DFT results

hybrid DFT (HSE06) predicts that the cobalt nickel zinc silicide CoNiZnSi in F-43m, no. 216 (remark: doubtful) has a conventional cell volume (Z = 4) of 183.1 Å³ and a volume per atom of 11.44 Å³. DFT-PBEsol gives La₃Ag₂NiGa₂Sn in Imm2, no. 44 a conventional cell volume of 804.4 Å³ and a number of formula units Z of 4. SevenNet-l3i5 (machine-learned potential) gives thiospinel CuCr₄FeS₈ a conventional cell volume (56 atoms) of 938.1 Å³. PET-OMat-S+D3(BJ) (machine-learned potential) predicts that vanadium trifluoride oxide in P2₁/c, no. 14 has a conventional cell volume (20 atoms) of 276.5 Å³. HSE06+D3 gives C₁₀H₄N₄S₄ in P2₁/c, no. 14 a conventional cell volume of 592.0 Å³ and a number of formula units Z of 2. DFT (LDA) predicts that rock salt lithium chloride in Fm-3m, no. 225 has a conventional cell volume of 123.2 Å³, a number of formula units Z of 4 and a volume per atom of 15.40 Å³. HSE06+D3 gives C5H5N3Te in P-1 a conventional cell volume (Z = 2) of 351.4 Å³ and a volume per atom of 12.55 Å³. DFT-PBEsol gives NaLiMnTa₃O₈ in R3m, no. 160 a conventional cell volume (hexagonal axes, 42 atoms) of 501.7 Å³. DFT-PBEsol gives the Sr-Au-Zn compound SrAuZn in P-6m2, no. 187 a conventional cell volume of 72.75 Å³, a number of atoms in the cell of 3 and a volume per atom of 24.25 Å³. DFT (r2SCAN) gives Ga₄Se₃S₂ in C2/m, no. 12 a conventional cell volume (Z = 2) of 365.7 Å³. r²SCAN+rVV10 gives NaAlTe2 in I4/mcm a conventional cell volume of 458.7 Å³ and a number of atoms in the cell of 16. DFT (r2SCAN) gives Ag2CuAl5 in Cmmm a conventional cell volume of 249.7 Å³, a number of atoms in the cell of 16 and a volume per atom of 15.61 Å³. DFT (r2SCAN) gives Bi₂Ge₂Te₅ in P3m1, no. 156 a conventional cell volume (9 atoms) of 291.9 Å³. hybrid DFT (HSE06) gives the Nb-Mo-Al compound NbMo₂Al₉ in Fmmm, no. 69 a conventional cell volume (Z = 4) of 726.2 Å³. PET-OMat-S (machine-learned potential) gives the cobalt nickel germanide Co₃Ni₄Ge₄ in P3m1, no. 156 a conventional cell volume (Z = 1) of 136.1 Å³. r²SCAN+U gives the indium uranium tin bromide In₂USnBr₈ in P-1, no. 2 a conventional cell volume (12 atoms) of 462.4 Å³ and a volume per atom of 38.53 Å³.